Computed values

Task: estimate the r²SCAN result for the (1 0 1) face of AgCuHgSe$_{4}$Si [I$\bar{4}$] (terminated by a half-occupied layer of Hg over Se).
Answer: average surface energy 0.30 J m-2 and average of the principal surface stresses (mean of both faces, tension positive) -0.1 N/m

Q: What does r2SCAN+rVV10 with HSE06 band edges give for the cubic ScPdSb(110)/orthorhombic Ag$_{2}$SiO$_{3}$(011) heterojunction?
A: The valence band discontinuity ΔE$_{v}$ (positive if higher in ScPdSb) is 1.98 eV and the conduction band discontinuity ΔE$_{c}$ (positive if higher in ScPdSb) is 0.36 eV.